DFT results

LiH (F-43m) by r²SCAN+rVV10 -> shear modulus 17 GPa, modulus of elasticity 42 GPa; vs measured: LiH (Fm-3m): shear modulus = 35 GPa (polycrystal, 298 K, 7Li isotope, ultrasound), Young's modulus = 79.3 GPa (polycrystal, 298 K, 7Li isotope, Voigt average of single-crystal constants, ultrasound)
Cr$_{3}$Ti$_{4}$P$_{6}$O$_{24}$ (P$\bar{1}$) by r²SCAN+U -> logarithmic derivative of the magnetic moment with respect to volume 0.13, incompressibility K 119 GPa
Ti$_{3}$C$_{2}$Cl$_{2}$/ML MoSi$_{2}$N$_{4}$ junction by r²SCAN+rVV10 -> unrelaxed separation energy per unit area 0.292 J/m2, interlayer spacing at the contact 3.26 Å, WF of the contact 4.74 eV, vacuum level shift on adding the 2D layer -0.0137 eV
PbCa$_{2}$NaSe$_{3}$Br (Pmmm), (010) surface plane by r2SCAN -> specific surface energy 0.27 J/m2
Fe2Co3Al (Cmmm) by r²SCAN + SOC -> spin part of the magnetisation 1.70 T
rubidium aluminum antimonide (Rb$_{6}$AlSb$_{3}$) (P2$_{1}$/m) by r²SCAN+rVV10 -> elastic constant C$_{44}$ 8.1 GPa, elastic constant C$_{55}$ 12.3 GPa, elastic constant C$_{66}$ 5.5 GPa, elastic constant C$_{15}$ -1.7 GPa, elastic constant C$_{25}$ 1.1 GPa, elastic constant C$_{35}$ 0.3 GPa
w-BN by r2SCAN -> upper limit of the phonon spectrum 1300 1/cm, zone-center wavenumber ν$_{LO}$ of the highest longitudinal mode 1300 1/cm, mean vibrational frequency 854 1/cm, θ$_{D}$ (from mean phonon frequency) 1638 K, largest phonon band gap 0 1/cm, vibrational zero-point energy 158.8 meV per atom; vs measured: Debye temperature = 1400 K (wurtzite, 300 K); BN (cubic, F-43m): zone-centre LO phonon = 1305 cm⁻¹ (polycrystal, Raman scattering)
strontium silver phosphide (SrAgP) (P$\bar{6}$m2) by r2SCAN -> Ag–P nearest-neighbor distance 2.52 Å, Sr–P nearest-neighbor distance 3.31 Å
sodium calcium hafnium oxide (Na$_{2}$CaHfO$_{4}$) (P2/m) by HSE06 -> computed band gap 5.34 eV
Zr$_{5}$Ru$_{6}$Sn intermetallic (Immm) by r2SCAN -> N(E$_{F}$) with SOC 0.14 per eV per atom
lithium gallium hafnium bromide (LiGaHfBr$_{6}$) (P$\bar{3}$1c) by r²SCAN + SOC -> valence-band spin splitting Δ$_{v}$ 0.00 meV, coefficient α of the SOC-induced valence-band spin splitting 0.00 eV Å, conduction-band spin splitting 0.00 meV, spin-splitting coefficient α for conduction electrons 0.00 eV Å
ordered Cs$_{0.5}$K$_{0.5}$VN$_{2}$ (F$\bar{4}$3m) by HSE06 -> electron effective mass m* 0.28 m_0
Co2MnGa0.75Sb0.25 (Fm-3m), random alloy by r2SCAN -> volume per atom 11.9 Å³/atom
Ca2PdSi (R3m) by r²SCAN+rVV10 -> plasma energy 3.85 eV, r.m.s. Fermi speed 5.43 ×10⁵ m/s, bulk resistivity × electron mean free path 19.8 ×10⁻¹⁶ Ω m², minimum plasma frequency 2.49 eV, ħω_p (max) 4.38 eV, ρλ product along the best axis 16.6 ×10⁻¹⁶ Ω m²
Mo$_{2}$Ni$_{3}$Pt$_{4}$ intermetallic (C2/m) by r2SCAN -> real part of the relative permittivity at 633 nm 7.9, dielectric loss factor ε″ at 633 nm wavelength 47
TlBr5 (Cm) by r²SCAN+rVV10 -> in-plane electron mass 2.5 m_0, m$_{e}$* (DOS) 3.7 m_0, N$_{C}$ (300 K) 1.8e+20 cm^-3, energy separation between the two lowest conduction bands 0.26 eV, effective mass of holes 1.5 m_0, in-plane hole mass 1.1 m_0